{"formula": "Nd₃Gd(BO₃)₄", "sg": "No. 1", "xc": "r²SCAN, quasi-harmonic to first order, at constant pressure, with the electrons' part, if any", "heat capacity at constant pressure at 300 K by r2SCAN [J/(mol K)]": 332}
{"formula": "Be2SiS4", "sg": "I-42m", "xc": "r²SCAN, quasi-harmonic to first order, at constant pressure", "heat capacity at constant pressure at 300 K by r2SCAN [J/(mol K)]": 135.8}